- Ti₂Mg₈CO₉ (R3̄m, #166): r2SCAN E_form -2.8 eV/atom
- ScPS₄ (P2₁/c, #14): r²SCAN+rVV10 E_form -1.1 eV/atom
- CsHoIn₂Br₆ (cesium holmium indium bromide) (R3, #146): r²SCAN+rVV10 E_form -1.5 eV/atom
- ordered Mg₀.₅Hg₀.₅Cl₂ (C2/m, #12): r²SCAN+rVV10 E_form -1.5 eV/atom
- NbTiBaKO₆ (Pmn2₁, #31): r2SCAN E_form -3.1 eV/atom
- Sn₂PtS₆ (tin platinum sulfide) (C2/m, #12), 2D form, 1-layer: SevenNet-0+D3(BJ) (machine-learned potential) E_form -0.4 eV/atom
- Rb₅KH₆ (rubidium potassium hydride) (C2/m, #12): r²SCAN+rVV10 E_form -0.3 eV/atom
- NbBe₁₂ intermetallic (I4/mmm, #139): r2SCAN E_form -0.2 eV/atom [measured: formation enthalpy = -29.8 kcal/mol (298 K)]